First-principles data

Zr3Ru2Fe (P4/mmm), external pressure of 12 GPa
functional: SCAN+rVV10
density of states within about 0.2 eV of the Fermi level: 0.338 states/eV per atom
spin polarisation near the Fermi level: 23.28 %
largest spin moment on one atom: 1.061 μB